r²SCAN run on orthorhombic TcO₂F [#74] finished: daylight through a 10 nm film = 72 %, width of hyperbolic range = 0.20 eV, mean interband ε2 from 800 to 2500 nm = 5.0